* Na4AlV3O8 [C2/m]: r2SCAN+U unit cell volume 327.4 Å³, number of formula units Z 2, volume per atom 10.23 Å³
* monoclinic cobalt palladium telluride (CoPd2Te4) [C2/m]: r2SCAN cell volume (14 atoms) 314.3 Å³
* CrFe2Al [Fm-3m]: PET-OMat-S (machine-learned potential) unit cell volume (Z = 4) 181.3 Å³
* rhombohedral Ta4Os4CuNa7O24 [R3]: r2SCAN+U cell volume V (hexagonal axes) 1361 Å³, number of atoms in the cell 120, volume per atom 11.34 Å³
* tetragonal strontium cobalt silver phosphide (SrCoAgP) [P4/nmm]: r2SCAN unit-cell volume (Z = 2) 161.1 Å³
* orthorhombic barium samarium indium telluride (Ba2SmInTe5) [Cmc21]: revPBE unit cell volume 1413 Å³, number of atoms in the cell 36
* TiSn7O16 [C2]: r2SCAN+rVV10 unit cell volume (Z = 2) 555.4 Å³
* zincblende SnGe: LDA volume of the unit cell (8 atoms) 221.2 Å³
* tetragonal Zr-Al compound ZrAl [P4/mmm]: r2SCAN cell volume 38.40 Å³, number of atoms in the cell 2, volume per atom 19.20 Å³
* monoclinic Mo3Si4Ge2 [C2]: PET-OMAD-S (machine-learned potential) conventional cell volume (Z = 2) 247.4 Å³
* cubic palladium germanide (Pd3Ge) [Pm-3m]: SevenNet-l3i5 (machine-learned potential) unit cell volume 61.21 Å³, number of atoms in the cell 4
* trigonal aluminum antimonate [P3121]: PBE unit cell volume (18 atoms) 296.0 Å³, volume per atom 16.44 Å³
* tetragonal Ni-Rh-Ga compound NiRh2Ga3 [P4/mmm]: PBEsol unit cell volume 77.60 Å³, number of formula units Z 1, volume per atom 12.93 Å³
* tetragonal Ca4AsSeSCl [I-4m2]: LDA conventional cell volume (16 atoms) 379.4 Å³
* trigonal strontium calcium telluride (Sr2CaTe3) [P-3m1]: OFR2 cell volume 207.4 Å³, number of formula units Z 1
* CoAu2AgIn [P3m1]: PBEsol unit cell volume 89.69 Å³, number of atoms in the cell 5, volume per atom 17.94 Å³
* Sr2ZrTiO6 [I4/m]: MACE-MPA-0+D3(BJ) (machine-learned potential) unit cell volume (20 atoms) 261.2 Å³, volume per atom 13.06 Å³
* tetragonal Zr-Ta-Ir compound ZrTaIr6 [P4/mmm]: PBEsol volume of the conventional unit cell (Z = 1) 119.3 Å³
* cubic V3PbO4F6 [Fm-3m]: PBE+U unit cell volume (112 atoms) 1152 Å³
* rhombohedral ZrOTe [R-3m]: r2SCAN+rVV10 cell volume V (hexagonal axes) 365.4 Å³, number of formula units Z 6
* orthorhombic zirconium titanium oxide (Zr3TiO8) [Pmm2]: MACE-MPA-0 (machine-learned potential) unit cell volume 138.3 Å³, number of formula units Z 1, volume per atom 11.52 Å³
* La4SbTe7 [P-4m2]: r2SCAN volume of the unit cell (Z = 1) 385.7 Å³
* monoclinic niobium molybdenum germanide (NbMoGe4) [C2/m]: r2SCAN unit cell volume 187.7 Å³, number of formula units Z 2
* rhombohedral Sr-Zn compound SrZn [R-3m]: PBEsol unit cell volume (hexagonal axes) 394.7 Å³, number of atoms in the cell 12